{"formula": "half-Heusler NiMnSb", "sg": "F4̄3m, cubic", "xc": "LDA", "volume of the unit cell [Å³]": 189.5, "number of atoms in the cell": 12}
{"formula": "Mg₂ZnAl", "sg": "Amm2, orthorhombic", "xc": "PBEsol", "cell volume (Z = 2) [Å³]": 148.5}
{"formula": "CaZrNi2As2", "sg": "P63/mmc", "xc": "r2SCAN+rVV10", "volume of the unit cell (12 atoms) [Å³]": 208.2}
{"formula": "RaNiO₃", "sg": "P6₃/mmc, hexagonal", "xc": "r2SCAN+U", "unit cell volume [Å³]": 139.9, "number of formula units Z": 2, "volume per atom [Å³]": 13.99}
{"formula": "Mg₄NiGe", "sg": "P4/nbm, tetragonal", "xc": "PBEsol", "unit cell volume [Å³]": 675.4, "number of atoms in the cell": 36}
{"formula": "HfBeB", "sg": "P6̄m2, hexagonal", "xc": "r²SCAN", "cell volume [Å³]": 33.72, "number of formula units Z": 1}
{"formula": "Zn3AsTe2", "sg": "P1", "xc": "r2SCAN+rVV10", "unit cell volume [Å³]": 301.2, "number of atoms in the cell": 12, "volume per atom [Å³]": 25.10}
{"formula": "LaPb", "sg": "Pm3̄m, cubic", "xc": "HSEsol+SOC", "volume of the conventional unit cell (Z = 1) [Å³]": 61.92}
{"formula": "cubic CsPbBr₃", "sg": "Pm3̄m, cubic", "xc": "r²SCAN", "unit cell volume (Z = 1) [Å³]": 210.0}
{"formula": "Rh4Ni", "sg": "I4/mmm", "xc": "r2SCAN+rVV10", "cell volume V [Å³]": 129.7, "number of formula units Z": 2}
{"formula": "V₂Mo₃H", "sg": "I4̄m2, tetragonal", "xc": "r²SCAN", "unit-cell volume [Å³]": 152.4, "number of atoms in the cell": 12, "volume per atom [Å³]": 12.70}
{"formula": "CuAlS₂", "sg": "P6₃/mmc, hexagonal", "xc": "r²SCAN", "volume of the conventional unit cell [Å³]": 148.0, "number of atoms in the cell": 8}
{"formula": "Sn₂P₂S₆", "sg": "P3̄1c, trigonal", "xc": "r2SCAN+rVV10", "cell volume V (20 atoms) [Å³]": 497.2}
{"formula": "Ba₂Rh₃PtSn₄", "sg": "P4̄m2, tetragonal", "xc": "r²SCAN", "cell volume [Å³]": 236.5, "number of atoms in the cell": 10}
{"formula": "4H-BaRuO₃", "sg": "P6₃/mmc, hexagonal", "xc": "CHGNet 0.3.0 (machine-learned potential)", "cell volume (20 atoms) [Å³]": 282.5}
{"formula": "V₇Ru", "sg": "I4/mmm, tetragonal", "xc": "PBEsol", "volume of the conventional unit cell [Å³]": 206.1, "number of formula units Z": 2, "volume per atom [Å³]": 12.88}
{"formula": "KNaYScSe₄", "sg": "P2/m, monoclinic", "xc": "PBEsol", "cell volume V [Å³]": 204.6, "number of formula units Z": 1, "volume per atom [Å³]": 25.57}
{"formula": "ZrP₂O₆Cl₂", "sg": "P3̄m1, trigonal", "xc": "rev-vdW-DF2", "unit cell volume (Z = 1) [Å³]": 177.0}
{"formula": "VSn₃S₈", "sg": "P3̄m1, trigonal", "xc": "PBE+D3(BJ)", "unit cell volume (12 atoms) [Å³]": 250.5}
{"formula": "CaHN", "sg": "I4mm, tetragonal", "xc": "TPSS", "unit cell volume [Å³]": 70.90, "number of formula units Z": 2}
{"formula": "NbRuIrCu", "sg": "Pmmm, orthorhombic", "xc": "HSEsol", "unit-cell volume [Å³]": 54.92, "number of formula units Z": 1, "volume per atom [Å³]": 13.73}
{"formula": "MgZnO2", "sg": "R3m", "xc": "rigid-ion Morse (force field)", "unit-cell volume (hexagonal axes) [Å³]": 285.1, "number of formula units Z": 6}
{"formula": "Cu₂ZrP₂", "sg": "P3̄m1, trigonal", "xc": "PET-OMat-S (machine-learned potential)", "cell volume V [Å³]": 77.92, "number of atoms in the cell": 5}
{"formula": "L12 Ni₃Al", "xc": "WC", "volume of the conventional unit cell (Z = 1) [Å³]": 43.69}
{"formula": "Y₄Hf₄N₇", "sg": "P3̄m1, trigonal", "xc": "r²SCAN", "unit cell volume [Å³]": 207.6, "number of formula units Z": 1}
{"formula": "YCuZnAl₂", "sg": "I4mm, tetragonal", "xc": "LDA", "cell volume [Å³]": 168.6, "number of formula units Z": 2}
{"formula": "BiOF", "sg": "R3, rhombohedral", "xc": "r²SCAN", "cell volume V (hexagonal axes) [Å³]": 594.8, "number of atoms in the cell": 27, "volume per atom [Å³]": 22.03}
{"formula": "MnTiF₆", "sg": "R3̄, rhombohedral", "xc": "PBEsol", "cell volume V (hexagonal axes, 24 atoms) [Å³]": 348.8}
{"formula": "Rb₃TaTe₄", "sg": "Cmc2₁, orthorhombic", "xc": "PBE", "conventional cell volume [Å³]": 1453, "number of formula units Z": 4, "volume per atom [Å³]": 45.40}
{"formula": "Sc₃NiCu₂", "sg": "P4/mmm, tetragonal", "xc": "optB88-vdW", "unit cell volume [Å³]": 99.33, "number of atoms in the cell": 6}
{"formula": "Na₂TlInBr₄", "sg": "Imma, orthorhombic", "xc": "PET-MAD-S 1.6 (machine-learned potential)", "volume of the conventional unit cell [Å³]": 1005, "number of atoms in the cell": 32}
{"formula": "GaN", "xc": "PBE+D3", "cell volume (Z = 2) [Å³]": 46.78}